DFT results

At the r²SCAN level, tetragonal ThV4O12 [I41/acd, tetragonal] shows a volume of 15.8 Å³/atom. At the r²SCAN level, monoclinic V5Se4S4 [C2/m, monoclinic] shows an energy above hull of 8 meV/atom, a cohesive energy of 4.57 eV/atom and a density of 4.77 g/cm³. At the r²SCAN level, cubic TiPd2Be [Fm-3m, cubic] shows a bulk modulus of 174 GPa. According to r²SCAN, La6ZrO12 [R-3] has a states at the Fermi level per eV per atom of its element (La 5d) of 0.033, a states at the Fermi level per eV per atom of its element (La 4f) of 0.048, a states at the Fermi level per eV per atom of its element (Zr 4d) of 0.008 and a states at the Fermi level per eV per atom of its element (O 2p) of 0.55. At the r²SCAN+rVV10 level, monoclinic AgPdCl6 [C2/c, monoclinic] shows a mean field temperature of 53 K, a Curie Weiss temperature of -46 K and a magnon bandwidth of 29 meV. At the r²SCAN with HSE06 band edges level, an oxygen dopant on a fluorine site in hexagonal Ag2HfF6 [P-62m, hexagonal] (Wyckoff position 3f (0.23, 0, 0)) (remark: further charges may be stable) shows a unpaired electrons (charge 0) of 1 and a unpaired electrons (charge -1) of 0.00. At the PBEsol level, tetragonal Hf4PtZn [P4/mmm, tetragonal] shows a lowest optical phonon at the zone centre (negative if imaginary) of 66.74 cm⁻¹, a resistivity from phonons at 300 K (in the basal plane) of 35.54 μΩ cm, a resistivity from phonons at 300 K (along c) of 51.63 μΩ cm, an electron-phonon coupling constant λ of 0.500 and an electrons' mean free path at 300 K of 4.010 nm. At the M11 level, trigonal ZnHgSSe [P3m1, trigonal] (biaxial ε∥ = -4.5%, (10-10) plane) shows a computed smallest direct gap of 5.531 eV. At the r²SCAN+rVV10 with HSE06 band edges level, Cmc21 BaMgF4(010) grown on I-42d CuAlTe2(110) shows a valence offset (film less substrate) of -6.06 eV and a conduction offset (film less substrate) of 1.30 eV. At the r²SCAN+U level, Sr3Mo2O7 [Immm] shows a density of 5.72 g/cm³. At the r²SCAN level, tetragonal Zr2CoIr3Si4 [P-4m2, tetragonal] shows a resistivity times mean free path along worst axis of 24.9 ×10⁻¹⁶ Ω m². According to HSE06, rhombohedral CdAlSbSe [R3m, rhombohedral] (biaxial ε∥ = -2%, (0001) plane) (remark: without LO-TO splitting) has a highest zone-center phonon frequency of 350 cm-1.